First-principles data

formula & space group & method & remark & result \\
\hline
CuSO4 & I-4 & r²SCAN+D4 & - & unit cell volume (Z = 2) 147.8 Å³ \\
trigonal KScTe₂ & P-3m1 & DFT-r2SCAN & - & unit cell volume 131.8 Å³; number of formula units Z 1; volume per atom 32.95 Å³ \\
tetragonal Ge₂ZrNbO₆ & P4/mmm & SevenNet-l3i5 (machine-learned potential) & - & unit cell volume (Z = 1) 138.5 Å³ \\
Cd4Mg2STe5 & P3m1 & PBE0-1/3 & - & conventional cell volume 390.6 Å³; number of atoms in the cell 12 \\
La2Lu2Te2SeS & P2/m & SOGGA & - & cell volume V 208.7 Å³; number of formula units Z 1; volume per atom 26.08 Å³ \\
In3NAs2 & P3m1 & MS0 & - & unit cell volume 143.9 Å³; number of formula units Z 1 \\
rhombohedral Mo₄Mn & R-3m & DFT-r2SCAN & not the ground state & cell volume V (hexagonal axes, 15 atoms) 229.1 Å³; volume per atom 15.27 Å³ \\
cubic gallium(III) antimonide & - & AM05 & - & cell volume 230.0 Å³; number of atoms in the cell 8 \\